Formula  Space group  Theory  Result  measured
Co3NiV12  Pmmm, no. 47  r2SCAN meta-GGA  shear modulus 115 GPa; Young's modulus E 295 GPa; lateral contraction ratio ν 0.28; theoretical density 7.13 g cm⁻³; bulk modulus −V(∂P/∂V) 225 GPa; universal anisotropy index A^U 0.28  -
IrSSb  Pca2_1, no. 29  r2SCAN meta-GGA  shear modulus 97.8 GPa; Young's modulus E 242 GPa; lateral contraction ratio ν 0.24; theoretical density 10.3 g cm⁻³; bulk modulus −V(∂P/∂V) 153 GPa; universal anisotropy index A^U 0.21  IrSSb (pyrite type, P213): density 10.45 g/cm³ (298 K, ordered, X-ray density)
C2H12F6N2Si  Pnnm  r2SCAN+rVV10  shear modulus 4.8 GPa; Young's modulus E 13.2 GPa; lateral contraction ratio ν 0.38; theoretical density 1.73 g cm⁻³; bulk modulus −V(∂P/∂V) 17.1 GPa; universal anisotropy index A^U 1.3  -
AuCs2In4Tl2  I4/mmm, no. 139  r2SCAN+rVV10  shear modulus 10 GPa; Young's modulus E 25 GPa  -
BaMg2Si2Sr  P4mm, no. 99  r2SCAN meta-GGA  shear modulus 28.8 GPa; Young's modulus E 69.9 GPa; lateral contraction ratio ν 0.21; theoretical density 3.35 g cm⁻³; bulk modulus −V(∂P/∂V) 39.9 GPa; universal anisotropy index A^U 0.43  -
BaO6Se2Zn  P2_1/c, no. 14  r2SCAN meta-GGA  shear modulus 17.7 GPa; Young's modulus E 44.7 GPa; lateral contraction ratio ν 0.26; theoretical density 4.61 g cm⁻³; bulk modulus −V(∂P/∂V) 30.0 GPa; universal anisotropy index A^U 0.67  -
PdRhSn  P6_3/mmc, no. 194  r2SCAN meta-GGA  shear modulus 33.5 GPa; Young's modulus E 94.6 GPa; lateral contraction ratio ν 0.41; theoretical density 11.2 g cm⁻³; bulk modulus −V(∂P/∂V) 174 GPa; universal anisotropy index A^U 2.1  -
Mg2BeTa6O11  P3m1  r2SCAN meta-GGA  shear modulus 107 GPa; Young's modulus E 274 GPa  -